{"formula": "Ag8In8Te7Se8S", "sg": "C2, No. 5", "xc": "HSEsol", "net moment [μB per formula unit]": 0.00}
{"formula": "TaWCo3Al3", "sg": "Pmm2, No. 25", "xc": "hybrid DFT (HSE06)", "remark": "another spin order may be lower", "net magnetic moment per formula unit [μB]": 4.45}
{"formula": "FeCo2Zn", "sg": "Fm-3m, No. 225", "xc": "DFT (r2SCAN)", "total spin moment [μB/formula unit]": 5.55}
{"formula": "Sr2Fe2O5", "sg": "Pbam, No. 55", "xc": "r2SCAN+U", "total spin moment [μB per formula unit]": 0.00}
{"formula": "LiMn5O8", "sg": "R3m", "xc": "PBE+U", "remark": "another spin order may be lower", "net magnetic moment [μB per formula unit]": 20.01}
{"formula": "Cu3CdO4", "sg": "Pm-3n, No. 223", "xc": "r2SCAN+U", "net magnetic moment [μB per formula unit]": 0.00}
{"formula": "LiRu16Zn2Al", "sg": "C2/m, No. 12", "xc": "DFT (r2SCAN)", "magnetic moment [μB per formula unit]": 0.00}
{"formula": "Li4P2O7", "sg": "P-1, No. 2", "xc": "hybrid DFT (HSE06)", "magnetic moment [μB per formula unit]": 0.00}
{"formula": "K2TeCl2F4", "sg": "I4/mmm, No. 139", "xc": "r2SCAN+rVV10", "magnetic moment [μB per formula unit]": 0.00}
{"formula": "KPdP", "sg": "P213, No. 198", "xc": "DFT (r2SCAN)", "net magnetic moment per formula unit [μB]": 0.00}
{"formula": "AgMgScI6", "sg": "R3, No. 146", "xc": "r2SCAN+rVV10", "total magnetic moment per formula unit [μB]": 0.00}
{"formula": "Fe(OH)2", "sg": "P-3m1, No. 164", "xc": "DFT-PBE", "magnetic moment [μB/formula unit]": 0.00}
{"formula": "Co2SiO4", "sg": "Pnma", "xc": "BLYP", "remark": "in its own antiferromagnetic order", "magnetic moment [μB/formula unit]": 0.00}
{"formula": "α-LiGaO2", "sg": "R-3m, No. 166", "xc": "DFT (r2SCAN)", "magnetic moment [μB/formula unit]": 0.00}
{"formula": "Rb2OsCl3Br3", "sg": "Fmm2, No. 42", "xc": "DFT-PBE", "remark": "another spin order may be lower", "total spin moment [μB/formula unit]": 2.00}
{"formula": "Sr2Ge2Si", "sg": "C2/c, No. 15", "xc": "DFT (r2SCAN)", "magnetic moment per formula unit [μB]": 0.00}
{"formula": "CrTiVN3", "sg": "P-3m1, No. 164", "xc": "DFT-PBEsol", "remark": "another spin order may be lower", "total magnetic moment [μB/formula unit]": 1.85}
{"formula": "MnAl2Te4", "sg": "I-42m", "xc": "HISS", "total magnetic moment per formula unit [μB]": 0.00}
{"formula": "Bi2AlO5", "sg": "Pmc21, No. 26", "xc": "r2SCAN+rVV10", "net magnetic moment per formula unit [μB]": 0.00}
{"formula": "Fe2PtNi9", "sg": "P4/mmm, No. 123", "xc": "DFT-PBE", "remark": "another spin order may be lower", "magnetic moment [μB per formula unit]": 11.19}
{"formula": "ZrCrN2", "sg": "P4/mmm, No. 123", "xc": "DFT (r2SCAN)", "remark": "another spin order may be lower", "net moment per formula unit [μB]": 3.17}
{"formula": "LaSeBr", "sg": "Pnma, No. 62", "xc": "DFT-PBE", "total spin moment per formula unit [μB]": 0.00}
{"formula": "K2AgNiF6", "sg": "P4/mbm", "xc": "r2SCAN+U", "magnetic moment per formula unit [μB]": 0.00}
{"formula": "La3AcCu2O8", "sg": "P4mm", "xc": "r2SCAN+U", "magnetic moment [μB/formula unit]": 0.00}
{"formula": "Hf2Ru3N5", "sg": "I4/mmm", "xc": "SCAN", "total magnetic moment [μB/formula unit]": 0.00}
{"formula": "Li2MnN2", "sg": "P-3m1", "xc": "DFT-PBEsol", "remark": "other calculations of this phase find no net moment", "net magnetic moment [μB/formula unit]": 3.0}
{"formula": "WVS4", "sg": "P-6m2", "xc": "hybrid DFT (HSE06)", "remark": "another spin order may be lower", "total spin moment [μB/formula unit]": 1.00}
{"formula": "Li2BaSnTe4", "sg": "I-42m, No. 121", "xc": "r2SCAN+rVV10", "magnetic moment per formula unit [μB]": 0.00}
{"formula": "MnAlPb", "sg": "Pnma", "xc": "HLE16", "remark": "another spin order may be lower", "net moment [μB per formula unit]": 3.68}
{"formula": "MnFeNi6", "sg": "Fm-3m, No. 225", "xc": "DFT-PBE", "net moment [μB/formula unit]": 9.78}
{"formula": "Ba2LuVO6", "sg": "Fm-3m, No. 225", "xc": "r2SCAN+rVV10", "magnetic moment [μB/formula unit]": 0.00}
{"formula": "Na3Al2(PO4)3", "sg": "Cc, No. 9", "xc": "hybrid DFT (HSE06)", "total magnetic moment per formula unit [μB]": 0.00}